Computed values

formula & symmetry & case & functional & remark & result \\
\hline
magnesium vanadium oxide (MgV2O4) & P1, triclinic & - & r²SCAN+U & - & mean Bader charge (Mg) 1.75 e; mean Bader charge (V) 1.92 e; mean Bader charge (O) -1.40 e \\
Ag2Cu2O6Te & C2/m, monoclinic & - & DFT-r2SCAN & - & formation energy -0.71 eV/atom \\
BaGeO6Te & P-31c, trigonal & negative charge carriers (e⁻) & r²SCAN + SOC & - & Seebeck coefficient at 600 K (doping 1e+18 per cm³) -497 μV/K; Seebeck coefficient at 600 K (doping 1e+19 per cm³) -302 μV/K; Seebeck coefficient at 600 K (doping 1e+20 per cm³) -130 μV/K \\
YPt6In intermetallic & P4/mmm, tetragonal & - & DFT-r2SCAN & - & electrons per atom (filled shells, Y 4d) 2.2; band centre from the Fermi level (filled shells, Y 4d) -3.28 eV; electrons per atom (filled shells, Pt 5d) 9.0; band centre from the Fermi level (filled shells, Pt 5d) -3.06 eV; electrons per atom (filled shells, In 5s) 1.2; band centre from the Fermi level (filled shells, In 5s) -6.21 eV \\
PtRhTe2 & Amm2 & - & DFT-r2SCAN & - & states at Fermi level with spin-orbit coupling 0.48 per eV per atom \\
AsSb2Te6Tl3 & C2/m, monoclinic & - & r²SCAN+rVV10 & - & electrons per atom (filled shells, Te 5s) 1.8; band centre from the valence band top (filled shells, Te 5s) -11.18 eV; electrons per atom (filled shells, Te 5p) 4.2; band centre from the valence band top (filled shells, Te 5p) -2.65 eV \\
ScNiPtCu intermetallic & Pmmm, orthorhombic & (010) surface plane, top layer ScPt, then NiCu & DFT-r2SCAN & - & work function 3.98 eV \\
C19H14FN3O3 & P-1, triclinic & - & r²SCAN+rVV10 & - & volume 9.7 Å³/atom \\
BaCa2O8Os & P-1, triclinic & - & DFT-r2SCAN & - & theoretical least direct gap 0.24 eV; theoretical band gap with spin-orbit coupling 0.11 eV \\
Ca4Fe3MnO30Si10 & P1, triclinic & - & r²SCAN+U & - & distance to the next valence band of its spin 0.00 eV \\
Sr2PtAgSn2 intermetallic & Pmc2_1, orthorhombic & - & DFT-r2SCAN & metallic, and in good metals electrons carry most of the heat & bulk over shear modulus 2.18; longitudinal sound speed 3.58 km/s; transverse sound speed 1.91 km/s; mean sound speed 2.13 km/s; Debye temperature 215 K; minimum lattice thermal conductivity 0.47 W/(m K) \\
rubidium potassium zirconium chloride (RbKZrCl6) & I-4, tetragonal & - & DFT-PBEsol & - & bulk modulus 11 GPa \\
CoNi5Pt2 intermetallic & C2/m, monoclinic & - & DFT-r2SCAN & - & nearest neighbours (Ni–Ni) 2.45 Å; nearest neighbours (Ni–Pt) 2.52 Å; nearest neighbours (Co–Ni) 2.53 Å \\
barium calcium copper silicide (BaCaCu2Si2) & P-3m1, trigonal & (11-20) surface plane, 6.1 Å film & DFT-HSE06 & - & work function 2.96 eV \\
BaPdSi3 & I4mm & - & DFT-r2SCAN & - & resistivity rise at 300 K 0.38 % per K; resistivity at 77 K 3.4 μΩ cm; resistivity of 8nm wire along best of three axes at 300 K 34 μΩ cm; current weighted mean free path at 300 K 6.4 nm; Drude lifetime at 300 K 7.6 fs; electronic thermal conductivity by Wiedemann Franz at 300 K 28 W/(m K) \\
CuAlSnS4 & Imma & at 600 K & DFT-r2SCAN & - & lattice thermal conductivity 3.0 W/(m K); isotopically pure lattice thermal conductivity 3.0 W/(m K); lattice thermal conductivity in 100 nm grains 2.0 W/(m K); lattice thermal diffusivity 1.4 mm²/s; isochoric heat capacity 2.12 MJ/(m³ K); heat capacity weighted anharmonic linewidth percent of frequency 5.4 \\